Computed values

Formula & Space group & Theory & Result \\
\hline
Cr$_3$Au$_4$Cu$_6$ & P6$_3$/mmc & DFT-PBE & unit cell volume (26 atoms) 372.8 Å³ \\
orthorhombic MoO$_3$ & - & vdW-DF2 & cell volume V (16 atoms) 221.1 Å³ \\
V$_6$RhPd & Pm-3 & DFT-PBEsol & cell volume V (8 atoms) 106.0 Å³; volume per atom 13.25 Å³ \\
Sc2In2N3 & P-3m1 & DFT-r2SCAN & unit-cell volume (Z = 11) 1063 Å³; volume per atom 13.81 Å³ \\
CoNi$_5$ & P2/m & SevenNet-l3i5 (machine-learned potential) & cell volume V 64.73 Å³; number of formula units Z 1; volume per atom 10.79 Å³ \\
Zn2SiS4 & Pnma & HSE06+D3 & conventional cell volume 576.0 Å³; number of atoms in the cell 28; volume per atom 20.57 Å³ \\
monoclinic NaSbS$_2$ & C2/c & DFT-r2SCAN & volume of the conventional unit cell (Z = 4) 389.9 Å³; volume per atom 24.37 Å³ \\
Gd$_3$BiO$_4$Cl$_4$ & Amm2 & DFT-r2SCAN & volume of the unit cell 429.8 Å³; number of atoms in the cell 24 \\
Be$_4$La$_2$YScO$_{10}$ & P1 & SevenNet-l3i5 (machine-learned potential) & volume of the conventional unit cell 198.9 Å³; number of formula units Z 1 \\
OsIn$_3$ & P4$_2$/mnm & DFT-PBEsol & cell volume V (16 atoms) 357.3 Å³ \\
CaSO4 & P6222 & DFT-r2SCAN & conventional cell volume 265.5 Å³; number of formula units Z 3 \\
EuHfO$_3$ & Pm-3m & DFT-PBE & unit-cell volume 71.25 Å³; number of formula units Z 1; volume per atom 14.25 Å³ \\
BeZn$_2$HgTe$_4$ & P-42m & r2SCAN+SOC & cell volume 227.9 Å³; number of formula units Z 1 \\
CoNiB$_2$ & Pmn2$_1$ & PET-OMat-S (machine-learned potential) & unit-cell volume 63.08 Å³; number of atoms in the cell 8 \\
BeZnCd$_2$S$_2$Se$_2$ & Pm & MS0 & cell volume (8 atoms) 179.4 Å³ \\
KCr$_4$O$_8$ & I4/m & r2SCAN+U & conventional cell volume (Z = 2) 280.8 Å³ \\
Cs$_6$Al$_4$O$_8$(O$_2$) & Imm2 & DFT-r2SCAN & volume of the unit cell (Z = 2) 843.6 Å³ \\
Fe$_2$Co$_3$PdPt & Cm & HISS & cell volume V (Z = 2) 192.9 Å³; volume per atom 13.78 Å³ \\
SnPbS$_2$ & P4/mmm & DFT-PBEsol & unit-cell volume (Z = 1) 98.92 Å³; volume per atom 24.73 Å³ \\
SSb$_{2}$SeTe & C2/m, monoclinic & rev-vdW-DF2 & cell volume (20 atoms) 563.0 Å³ \\
W$_2$Ru$_3$Al$_3$ & Amm2 & DFT-HSE06 & volume of the unit cell (Z = 2) 227.3 Å³ \\
Mg3Y3Au2Cu & P-62m & DFT-r2SCAN & conventional cell volume 199.6 Å³; number of formula units Z 1; volume per atom 22.18 Å³ \\
LiSmBi2 & P4/nmm & DFT-r2SCAN & volume of the unit cell 216.6 Å³; number of atoms in the cell 8 \\
Sr$_3$ZrSn$_2$O$_9$ & Cmmm & MACE-MPA-0 (machine-learned potential) & cell volume V 425.3 Å³; number of formula units Z 2 \\
CdP$_2$ & Pna2$_1$ & PET-OMAD-S (machine-learned potential) & cell volume (12 atoms) 274.0 Å³; volume per atom 22.83 Å³ \\
MgSiO$_3$ & P-1 & DFT-r2SCAN & unit cell volume (30 atoms) 325.8 Å³ \\
Pt$_3$Ge$_2$ & Cmcm & PET-OMat-S (machine-learned potential) & conventional cell volume (Z = 4) 331.7 Å³ \\
CdSnSbP & Cc & DFT-HSE06 & cell volume V (16 atoms) 476.2 Å³; volume per atom 29.76 Å³ \\
Pa$_2$ScB$_6$C$_3$ & P6/mmm & DFT-r2SCAN & unit cell volume (Z = 1) 127.8 Å³ \\
ordered SnSe$_{0.75}$Te$_{0.25}$ & R-3m & DFT-r2SCAN & conventional cell volume (hexagonal axes) 682.8 Å³; number of atoms in the cell 24 \\
Hf$_2$TaMo$_3$ & Cmm2 & DFT-r2SCAN & cell volume 214.1 Å³; number of atoms in the cell 12 \\
Ag$_2$HgGeS$_3$Te & Cm & r2SCAN0 & cell volume V 397.8 Å³; number of atoms in the cell 16; volume per atom 24.86 Å³ \\